At the r²SCAN+rVV10 level, the sodium hafnium vanadium selenide NaHfVSe₄ (#8) shows a magnitude of the Hf quadrupole coupling constant of 397 MHz, a highest nuclear quadrupole resonance frequency of hafnium of 83.5 MHz, a V-site Vzz of -7.35 ×10²¹ V/m², an asymmetry parameter of the electric field gradient at V of 0.44, a magnitude of the V quadrupole coupling constant of 9.24 MHz and a highest nuclear quadrupole resonance frequency of vanadium of 1.94 MHz.
At the r²SCAN level, Zr₅Zn₂Bi intermetallic (#140) shows a magnitude of the Bi quadrupole coupling constant of 121 MHz and a highest nuclear quadrupole resonance frequency of bismuth of 20.2 MHz.